First-principles data

MgCd3Se2Te2 [Cmm2]
functional: PBEsol+D3
unit cell volume: 472.8 Å³
number of formula units Z: 2